- BiCuSeCl2 [Cmcm]: r²SCAN+rVV10 unit-cell volume 452.8 Å³, number of formula units Z 4